First-principles data

At the r²SCAN+rVV10 level, Pm-3m HoMg(110) on Cmce P(010) shows a shortest distance across of 2.74 Å and an interface dipole of -0.715 eV. According to r²SCAN, Cm6WO12 [R-3] has a sizes of spin moments (with spin-orbit coupling, Cm) of 6.11 μB. According to r²SCAN, ZrTaW4 [F-43m] has an elastic constant (C11) of 362 GPa, an elastic constant (C12) of 190 GPa and an elastic constant (C44) of 115 GPa. At the SG4 level, MgAsP [C222, orthorhombic] (2 + 2 superlattice) shows a bulk modulus of 45 GPa. At the r²SCAN+rVV10 level, RhSeBr [P3m1] (remark: doubtful) shows a hole mass (harmonic mean over directions) of 1.232 m_e. According to r²SCAN, Ti3Si2 [P4/mbm, tetragonal] has a states at the Fermi level per eV per atom of its element (Ti 3d) of 1.09 and a states at the Fermi level per eV per atom of its element (Si 3p) of 0.11. At the HSEsol+SOC level, YLuGe2 [Pbcm] (2 + 2 superlattice) shows a volume of 21.3 Å³/atom. At the r²SCAN level, CaBO2(OH) [P21/c] (at 300 K) shows a cubic forces at classical thermal displacements percent of harmonic of 15, a four phonon percent of heat carrying phonons scattering of 19 and a tunnelling percent of conductivity of 9.